[r²SCAN+rVV10] Se2Te (C2): unit cell volume = 173.4 Å³, number of atoms in the cell = 6
[r²SCAN+U] TlCuO (I41/acd, tetragonal): unit cell volume (Z = 16) = 889.4 Å³, volume per atom = 18.53 Å³
[DFT (LDA)] Zr3Cu4Ga2 (P-62m, hexagonal): unit cell volume (Z = 1) = 137.2 Å³
[rev-vdW-DF2] BiTeSe4 (P2/m): unit cell volume = 163.2 Å³, number of formula units Z = 1